Simulation summary

formula; space group; case; functional; remark; surface formation energy [J/m^2]
As2 F12 Pd1; P-1; (01-1) slab, top layer F, then F and F; r2SCAN+rVV10; -; 0.28
Ba4 O1 P2; Cmce; (111) slab; r2SCAN+rVV10; -; 0.62
Al3 Ir1 Sc3 Si2; P-62m; (10-10) slab; PBEsol; -; 1.65
scheelite GdNbO4; -; (001) slab, film thickness 8.3 Å; N12; doubtful: it includes the strain energy of another functional's geometry; 0.74
Te3 Ti1; P21/m; (101) slab; r2SCAN+rVV10; -; 0.26
As1 F1 Mg1 Sr1; P4/nmm; (100) slab, top layer As1 F1 Mg1 Sr1, then As1 F1 Mg1 Sr1; r2SCAN; -; 0.88
TaMo5N9; Cm; (011) surface; r2SCAN; -; 2.19
Sr2CrN3; P-1; (010) surface, ending in Sr over N; r2SCAN; The ionisation energy lies outside the usual range, so it may be wrong; 1.02
Sb1 Sc1 Te1; Pnma; (010) slab, film thickness 8.1 Å; optPBE-vdW; -; 0.78
Sc5Pd4Pt5ZnSn4; R3m; (0001) surface; r2SCAN; -; 1.24
B2 Er2 K2 O10 Se1; P21/c; (010) slab; r2SCAN; -; 0.70
Cs1 K1 S1; P4/nmm; (100) slab, film thickness 15.1 Å; HSEsol; doubtful: it includes the strain energy of another functional's geometry; 0.23
Ir1 Sb1 Se4; C2/m; (100) slab, top layer Se, then Se and IrSb; r2SCAN+rVV10; -; 0.16
Hg2 K1; Imma; (112) slab; r2SCAN; -; 0.28
F2 K1 O2 P1; Pnma; (100) slab, top layer a half layer of F, then PO2, F, K, a half layer of F and K; r2SCAN; -; 0.22
P1 Pd2; Fm-3m; (111) slab, film thickness 13.0 Å; BEEF-vdW; doubtful: it includes the strain energy of another functional's geometry; 0.77
Ru4FeAl5; P4/mmm; (110) surface, 8.4 Å film; PBEsol; -; 2.40
Pt7Ga2Sn; I4/mmm; (100) surface, 4.0 Å film; LDA (VWN); doubtful: it includes the strain energy of another functional's geometry; 1.92
Co3 Mn2 Si1; P-3m1; (10-12) slab; r2SCAN; -; 2.43
AgZn2AlSe4; I-4; (102) surface; r2SCAN+rVV10; -; 0.53
Ge1 Si1 Te3; P-31m; (10-12) slab; r2SCAN; -; 0.13
In2HfO5; Pnma; (013) surface; r2SCAN; -; 0.85
Cs2 Ge1 Se3; C2/m; (001) slab; r2SCAN+rVV10; -; 0.24
CsLiZn2Te3; P42/mmc; (212) surface; r2SCAN+rVV10; perhaps lowered by a distortion; 0.29